r2SCAN+rVV10 gives K4Ge(P2S6)2 (C2/c, monoclinic) an elastic constant (C46) of 0.5 GPa.

r2SCAN gives Hf3Ni2Zn3 (P-62m) a mean Bader basin volume (Hf) of 14.4 Å³, a mean Bader basin volume (Ni) of 16.7 Å³ and a mean Bader basin volume (Zn) of 17.7 Å³.

r2SCAN gives Zn3ScGaO6 (R3m, rhombohedral) (temperature: 300 K) a median speed (heat carriers along the best direction) of 2.2 km/s and a median lifetime (heat carriers along the best direction) of 22 ps.

LDA (VWN) gives NbB2 (P63/mmc) (on the lattice of WB2) a density of states within about 0.4 eV of the Fermi level of 0.126 states/eV per atom.

r2SCAN gives TiRhPdGa (I-4m2, tetragonal) an interband ε2 (3 eV) of 24 and an interband ε2 (5 eV) of 8.8.

HSE06 with spin–orbit coupling gives conduction electrons in Sr3La4O9 (Cc, monoclinic) a Seebeck coefficient at 300 K (doping 1e+18 per cm³) of -581 μV/K, a Seebeck coefficient at 300 K (doping 1e+19 per cm³) of -384 μV/K, a Seebeck coefficient at 300 K (doping 1e+20 per cm³) of -193 μV/K and a Seebeck coefficient at 300 K (doping 1e+21 per cm³) of -60 μV/K.

r2SCAN+rVV10 gives Y5Sb4S (Immm, orthorhombic) a field gradient Vzz (S) of -1.61 ×10²¹ V/m², a field gradient's asymmetry (S) of 0.36, a quadrupole coupling size (S) of 2.70 MHz and a highest NQR line (S) of 1.38 MHz.

r2SCAN predicts that a (103) slab of Sr2PtGe (P21/m, monoclinic) (terminated by Sr2PtGe over Sr2PtGe) has a work function of 3.05 eV.

r2SCAN with HSE06 band edges gives N on O's site in BaAg2MgV2O8 (P-3) (site 6g at 0.09 0.33 0.68, in equilibrium with the phases into which the crystal would decompose) a formation energy with Fermi level at valence band top (charge +2) of 2.68 eV, a formation energy with Fermi level at valence band top (charge 0) of 4.77 eV and a formation energy with Fermi level at valence band top (charge -1) of 6.44 eV.

r2SCAN+rVV10 gives Mg2RhBi5 (Cmcm, orthorhombic) a reflectance (450 nm) of 61 %, a reflectance (550 nm) of 61 %, a reflectance (633 nm) of 62 % and a reflectance (650 nm) of 63 %.

r2SCAN+U predicts that WMo2O6 (P42/mnm) (at 600 K) has a lattice thermal conductivity within one 100 nm grain (a) of 7.9 W/(m K), a lattice thermal conductivity within one 100 nm grain (b) of 7.9 W/(m K) and a lattice thermal conductivity within one 100 nm grain (c) of 6.7 W/(m K).

HSE06 predicts that K6O2S (P-31m, trigonal) (at 1.5 GPa) has a calculated band gap of 2.07 eV.